1. Cr2O3 (R-3c), at 600 K: r2SCAN+U frequency below which heat is carried in 100 nm grains (50%) 166 cm-1, frequency below which heat is carried in 100 nm grains (90%) 325 cm-1
2. Al2 La1 Sc1 (Fm-3m, no. 225), cell parameters taken from LaScZn₂: DFT (r2SCAN) resistivity at 300 K 31.4 μΩ cm
3. Mn1 Nb4 S16 Ta19 (Pm, no. 6), double counting: fixed, bands: pbesol, kelvin: 600: PBEsol+DMFT at 600 K with a fixed double counting magnetic ions' share of the states at the poorer edge of the gap by DMFT, taken as 0 if there is no gap or a wide band sets it 0.00 %
4. Ce1 Np1 O6 Rb2 (Fm-3m, no. 225): DFT (r2SCAN) nearest neighbours (Np–O) 2.07 Å, nearest neighbours (Ce–O) 2.26 Å, nearest neighbours (Rb–O) 3.07 Å
5. C6H8AgBrN2 (P21/c): hybrid DFT (HSE06) theoretical band gap 3.74 eV
6. C2 Eu1 N2 S2 (C2/c, no. 15): DFT (r2SCAN) hole mass (along c) 36 m_e
7. Ca1 Rh8 Y3 (R3m, no. 160): DFT (r2SCAN) states at the Fermi level 0.53 per eV per atom
8. NiCu (P-6m2): DFT (r2SCAN) theoretical band gap 0.00 eV
9. Al1 Pd5 Sb1 (P4/mmm, no. 123): DFT (r2SCAN) mean Bader basin volume (Pd) 18.0 Å³, mean Bader basin volume (Al) 5.6 Å³, mean Bader basin volume (Sb) 17.3 Å³
10. Ag1 Bi2 Cl1 Se3 (P2₁/m, no. 11), selenium self-interstitial, optimal growth conditions for forming the defect: r2SCAN+rVV10 with HSE06 band edges (remark: further charges may be stable) formation energy with Fermi level at valence band top (charge +2) 0.99 eV, formation energy with Fermi level at valence band top (charge +1) 1.68 eV, formation energy with Fermi level at valence band top (charge 0) 1.62 eV
11. CsAgI2 (I4/mcm): hybrid DFT (HSE06) theoretical least direct gap 3.76 eV, theoretical band gap with spin-orbit coupling 3.44 eV, theoretical least direct gap with spin-orbit coupling 3.44 eV
12. Ge1 Os3 P2 Zr3 (P-62m, no. 189): DFT (r2SCAN) bulk modulus 235 GPa
13. ZnRe2N4 (Pbcm): DFT (r2SCAN) net moment 0.00 μB per atom
14. Al8 Co1 La2 (P4/mmm, no. 123): DFT (r2SCAN) mean Bader basin volume (La) 21.8 Å³, mean Bader basin volume (Co) 28.2 Å³, mean Bader basin volume (Al) 18.1 Å³
15. Ba1 O5 Sr2 Ti1 (Immm, no. 71), (100) surface plane, Ba1 O5 Sr2 Ti1 termination above Ba1 O5 Sr2 Ti1: DFT (r2SCAN) surface energy 1.07 J/m²
16. Br2 H2 O1 S1 Zr2 (Pm, no. 6), [100]–[010] shear strain: +3.6%: r2SCAN+D3(BJ) mean distance to the nearest neighbour 2.241 Å, shortest distance from S to its first shell of neighbours 2.553 Å, longest distance from S to its first shell of neighbours 2.688 Å
17. Co1 Cu1 Ni2 (R-3m, no. 166), (11-20) surface plane, film thickness 6.2 Å: BEEF-vdW theoretical band gap 0.00 eV
18. As4 Sn3 (P-43m, no. 215), at 300 kelvin: r2SCAN+rVV10 median free path (heat carriers) 64 nm, median speed (heat carriers) 1.7 km/s, median lifetime (heat carriers) 39 ps
19. Cu3 Zn5 (Cmmm, no. 65): DFT (r2SCAN) theoretical band gap 0.00 eV
20. In3 N3 Ti2 V4 (C2/c, no. 15): DFT (r2SCAN) volume 13.8 Å³ per atom
21. Bi5 Nb3 O15 (Pnc2, no. 30): r2SCAN+rVV10 hole density of states mass 6.3 m_e, effective density of valence states at 300 K 4e+20 per cm³, distance to the next valence band 0.00 eV
22. otavite (CdCO₃): HSEsol lattice constant a 4.901 Å, lattice constant c 16.173 Å [experiment: a = 4.923, c = 16.287 Å (calcite type)]
23. Sn, (110) surface slab, about 8 Å thick, with germanium in place of the outermost tin: DFT (r2SCAN) work function 4.07 eV
24. polar orthorhombic HfO₂, diffusion of interstitial nickel, net charge 0: hybrid DFT (HSE06) (remark: this method missed its lab check) migration barrier (along [0 0 1]) 0.93 eV